{"formula": "LaIn4", "sg": "Imma", "xc": "DFT (r2SCAN)", "L*": 87, "a* coordinate in CIELAB color space": 0.00, "yellowness (b*)": 4, "C*": 4}